Calculated properties

Na2CuAs in Cmcm, electrons
functional: r²SCAN with spin–orbit coupling
remark: The undoped crystal's own electrons and holes change the coefficient by 10 μV/K or more up to 10¹⁸ per cm³ at 900 K, and the second set's often at heavier doping and lower temperature too. Those values hang on the gap, and on giving electrons and holes the same relaxation time. r2SCAN usually makes a gap too narrow. HSE06 gives these bands a gap of 1.27 eV
Seebeck coefficient α for a doping density of 1e+18/cm³ at 600 K: -542 μV/K
Seebeck coefficient α for a doping density of 1e+19/cm³ at 600 K: -349 μV/K
Seebeck coefficient α for a doping density of 1e+20/cm³ at 600 K: -180 μV/K
Seebeck coefficient α for a doping density of 1e+21/cm³ at 600 K: -66 μV/K

BaLaAgSe3 in Cmcm, electrons in the conduction band
functional: r²SCAN with spin–orbit coupling
Seebeck coefficient α for a doping density of 1e+18/cm³ at 600 K: -561 μV/K
Seebeck coefficient α for a doping density of 1e+19/cm³ at 600 K: -364 μV/K
Seebeck coefficient α for a doping density of 1e+20/cm³ at 600 K: -178 μV/K
Seebeck coefficient α for a doping density of 1e+21/cm³ at 600 K: -51 μV/K

AgP2 in P21/c, electrons
functional: r²SCAN with spin–orbit coupling
remark: The undoped crystal's own electrons and holes change the coefficient by 10 μV/K or more up to 10¹⁸ per cm³ at 900 K, and the second set's often at heavier doping and lower temperature too. Those values hang on the gap, and on giving electrons and holes the same relaxation time. r2SCAN usually makes a gap too narrow. HSE06 gives these bands a gap of 1.23 eV
Seebeck coefficient α for a doping density of 1e+18/cm³ at 600 K: -587 μV/K
Seebeck coefficient α for a doping density of 1e+19/cm³ at 600 K: -392 μV/K
Seebeck coefficient α for a doping density of 1e+20/cm³ at 600 K: -217 μV/K
Seebeck coefficient α for a doping density of 1e+21/cm³ at 600 K: -108 μV/K

alpha-quartz BeF2 in P3121, electrons
functional: r²SCAN with spin–orbit coupling
Seebeck coefficient α for a doping density of 1e+18/cm³ at 600 K: -528 μV/K
Seebeck coefficient α for a doping density of 1e+19/cm³ at 600 K: -331 μV/K
Seebeck coefficient α for a doping density of 1e+20/cm³ at 600 K: -149 μV/K

Ag2Sc2TiS6 in P-31m, valence-band holes
functional: r²SCAN with spin–orbit coupling
remark: The undoped crystal's own electrons and holes change the coefficient by 10 μV/K or more up to 10¹⁸ per cm³ at 600 K and up to 10¹⁹ at 900 K, and the second set's often at heavier doping and lower temperature too. Those values hang on the gap, and on giving electrons and holes the same relaxation time. r2SCAN usually makes a gap too narrow. HSE06 gives these bands a gap of 1.23 eV
Seebeck coefficient α for a doping density of 1e+18/cm³ at 600 K: 623 μV/K
Seebeck coefficient α for a doping density of 1e+19/cm³ at 600 K: 463 μV/K
Seebeck coefficient α for a doping density of 1e+20/cm³ at 600 K: 278 μV/K
Seebeck coefficient α for a doping density of 1e+21/cm³ at 600 K: 108 μV/K

Ba2CaO3 in P-3m1, valence-band holes
functional: HSE06 with spin–orbit coupling
Seebeck coefficient α for a doping density of 1e+18/cm³ at 600 K: 829 μV/K
Seebeck coefficient α for a doping density of 1e+19/cm³ at 600 K: 631 μV/K
Seebeck coefficient α for a doping density of 1e+20/cm³ at 600 K: 433 μV/K
Seebeck coefficient α for a doping density of 1e+21/cm³ at 600 K: 240 μV/K

ZnBeTe2 in P-4m2, electrons in the conduction band
functional: r²SCAN with spin–orbit coupling
Seebeck coefficient α for a doping density of 1e+18/cm³ at 600 K: -453 μV/K
Seebeck coefficient α for a doping density of 1e+19/cm³ at 600 K: -263 μV/K
Seebeck coefficient α for a doping density of 1e+20/cm³ at 600 K: -129 μV/K
Seebeck coefficient α for a doping density of 1e+21/cm³ at 600 K: -90 μV/K

ordered Ba0.5Ca0.5SO4 in P-3m1, valence-band holes
functional: HSE06 with spin–orbit coupling
Seebeck coefficient α for a doping density of 1e+18/cm³ at 600 K: 761 μV/K
Seebeck coefficient α for a doping density of 1e+19/cm³ at 600 K: 562 μV/K
Seebeck coefficient α for a doping density of 1e+20/cm³ at 600 K: 365 μV/K
Seebeck coefficient α for a doping density of 1e+21/cm³ at 600 K: 180 μV/K

Sr2NbN3 in C2/c, electrons
functional: HSE06 with spin–orbit coupling
Seebeck coefficient α for a doping density of 1e+18/cm³ at 600 K: -759 μV/K
Seebeck coefficient α for a doping density of 1e+19/cm³ at 600 K: -561 μV/K
Seebeck coefficient α for a doping density of 1e+20/cm³ at 600 K: -363 μV/K
Seebeck coefficient α for a doping density of 1e+21/cm³ at 600 K: -165 μV/K

SbAsTeSe2 in R3m, electrons in the conduction band
functional: HSE06 with spin–orbit coupling
Seebeck coefficient α for a doping density of 1e+18/cm³ at 600 K: -283 μV/K
Seebeck coefficient α for a doping density of 1e+19/cm³ at 600 K: -188 μV/K
Seebeck coefficient α for a doping density of 1e+20/cm³ at 600 K: -109 μV/K

AlB2-type MgB2 in P6/mmm, holes
functional: r²SCAN with spin–orbit coupling
remark: The undoped crystal's own electrons and holes change the coefficient by 10 μV/K or more up to 10²¹ per cm³ at 300 K, up to 10²¹ at 600 K and up to 10²¹ at 900 K, and the second set's often at heavier doping and lower temperature too. Those values hang on the overlap, and on giving electrons and holes the same relaxation time. r2SCAN can close a real gap. HSE06 gives these bands no gap
Seebeck coefficient α for a doping density of 1e+18/cm³ at 600 K: 5 μV/K
Seebeck coefficient α for a doping density of 1e+19/cm³ at 600 K: 5 μV/K
Seebeck coefficient α for a doping density of 1e+20/cm³ at 600 K: 5 μV/K
Seebeck coefficient α for a doping density of 1e+21/cm³ at 600 K: 5 μV/K

La2OTe2 in Ibam, holes
functional: r²SCAN with spin–orbit coupling
remark: The undoped crystal's own electrons and holes change the coefficient by 10 μV/K or more up to 10¹⁸ per cm³ at 600 K and up to 10¹⁹ at 900 K, and the second set's often at heavier doping and lower temperature too. Those values, of which some even have their sign reversed, hang on the gap, and on giving electrons and holes the same relaxation time. r2SCAN usually makes a gap too narrow. HSE06 gives these bands a gap of 0.59 eV
Seebeck coefficient α for a doping density of 1e+18/cm³ at 600 K: 249 μV/K
Seebeck coefficient α for a doping density of 1e+19/cm³ at 600 K: 300 μV/K
Seebeck coefficient α for a doping density of 1e+20/cm³ at 600 K: 138 μV/K
Seebeck coefficient α for a doping density of 1e+21/cm³ at 600 K: 56 μV/K

SrTiGeO5 in P21/c, electrons in the conduction band
functional: r²SCAN with spin–orbit coupling
Seebeck coefficient α for a doping density of 1e+18/cm³ at 600 K: -694 μV/K
Seebeck coefficient α for a doping density of 1e+19/cm³ at 600 K: -496 μV/K
Seebeck coefficient α for a doping density of 1e+20/cm³ at 600 K: -304 μV/K
Seebeck coefficient α for a doping density of 1e+21/cm³ at 600 K: -141 μV/K

Ca(N3)2 in Fddd, electrons in the conduction band
functional: HSE06 with spin–orbit coupling
Seebeck coefficient α for a doping density of 1e+18/cm³ at 600 K: -582 μV/K
Seebeck coefficient α for a doping density of 1e+19/cm³ at 600 K: -385 μV/K
Seebeck coefficient α for a doping density of 1e+20/cm³ at 600 K: -200 μV/K
Seebeck coefficient α for a doping density of 1e+21/cm³ at 600 K: -89 μV/K

Sr5Bi2O2 in P4/mmm, electrons in the conduction band
functional: r²SCAN with spin–orbit coupling
remark: The undoped crystal's own electrons and holes change the coefficient by 10 μV/K or more up to 10¹⁸ per cm³ at 600 K and up to 10¹⁹ at 900 K, and the second set's often at heavier doping and lower temperature too. Those values hang on the gap, and on giving electrons and holes the same relaxation time. r2SCAN usually makes a gap too narrow. HSE06 gives these bands a gap of 0.63 eV
Seebeck coefficient α for a doping density of 1e+18/cm³ at 600 K: -419 μV/K
Seebeck coefficient α for a doping density of 1e+19/cm³ at 600 K: -246 μV/K
Seebeck coefficient α for a doping density of 1e+20/cm³ at 600 K: -93 μV/K

Mg3Hf2ZrN6 in C2/m, valence-band holes
functional: r²SCAN with spin–orbit coupling
Seebeck coefficient α for a doping density of 1e+18/cm³ at 600 K: 703 μV/K
Seebeck coefficient α for a doping density of 1e+19/cm³ at 600 K: 505 μV/K
Seebeck coefficient α for a doping density of 1e+20/cm³ at 600 K: 313 μV/K
Seebeck coefficient α for a doping density of 1e+21/cm³ at 600 K: 139 μV/K